[r2SCAN+U] Mg7FeSi4O16 in P-1, no. 2, 300 K: frequency below which heat is carried (50%) = 95 cm-1, frequency below which heat is carried (90%) = 221 cm-1
[r2SCAN] KPaUO6 in Imma: nearest neighbours (U–O) = 2.06 Å, nearest neighbours (Pa–O) = 2.14 Å, nearest neighbours (K–O) = 2.80 Å
[r2SCAN] Ca2(Se2O5)(SeO3) in P-1, no. 2, 300 K: median free path (heat carriers) = 20 nm, median speed (heat carriers) = 2.2 km/s, median lifetime (heat carriers) = 7.7 ps
[r2SCAN] YGeSi in Cmcm, no. 63 (remark: metallic, and in good metals electrons carry most of the heat): bulk over shear modulus = 1.54, longitudinal sound speed = 5.54 km/s, transverse sound speed = 3.27 km/s, mean sound speed = 3.62 km/s, Debye temperature = 391 K, minimum lattice thermal conductivity = 0.89 W/(m K)
[r2SCAN+D3] LaTi2Al20 in Fd-3m, no. 227: net moment = 0.00 μB per atom
[r2SCAN+rVV10] fcc palladium(100) grown on tetragonal barium titanate (100): shortest distance across = 2.11 Å, interface dipole = 0.490 eV
[r2SCAN+rVV10 with HSE06 band edges] P63mc CdSe(11-20) on P-31m CaSb2O6(10-12): valence offset (film less substrate) = 2.83 eV, conduction offset (film less substrate) = -0.518 eV
[r2SCAN+SOC] YAuGe in P6_3mc, no. 186 (remark: The undoped crystal's own electrons and holes change the coefficient by 10 μV/K or more up to 10²⁰ per cm³ at 300 K, up to 10²⁰ at 600 K and up to 10²⁰ at 900 K, and the second set's often at heavier doping and lower temperature too. Those values, of which some even have their sign reversed, hang on the overlap, and on giving electrons and holes the same relaxation time. r2SCAN can close a real gap. HSE06 gives these bands no gap): undoped carriers of each sign (300 K) = 1.8e+20 per cm³, undoped carriers of each sign (600 K) = 2.5e+20 per cm³, undoped carriers of each sign (900 K) = 3.4e+20 per cm³
[MACE-MPA-0 (machine-learned potential)] BaLuPd2P2 in C2/m: volume = 21.2 Å³ per atom
[rVV10] C6H3I3 in P2_12_12_1, no. 19 (remark: doubtful): hole mass (harmonic mean over directions) = 1.458 m_e
[a dielectric-dependent hybrid+SOC] β-Ga1.5Al0.5O3/β-In0.5Al1.5O3, pseudomorphic on β-Ga2O3(010) (remark: this method failed a lab check: barrier for holes): hole barrier from the first layer into the second = 0.304 eV
[r2SCAN+rVV10] Ba2Cu6P5 in I4/mmm, no. 139: shear modulus = 41 GPa, Young's modulus = 106 GPa
[r2SCAN] Rh3SnB in P4/mbm, no. 127: mean Bader charge (Rh) = -0.31 e, mean Bader charge (Sn) = 0.87 e, mean Bader charge (B) = 0.06 e
[r2SCAN] 4H-SiC in P6_3mc, no. 186, nearest-neighbor N(i)–N(i) pair: transition level above valence band (0/-2) = 2.31 eV
[PBEsol+DMFT] TiZrZn2 in P4/mmm, on the lattice of ScZrZn2: largest lasting moment of a d shell in the paramagnet = 0.249 μB, largest instantaneous moment of a d shell = 1.767 μB, mass enhancement of the quasiparticles = 1.190
[r2SCAN+rVV10] CuAuTa2Se5 in P2/m: volume = 22.9 Å³ per atom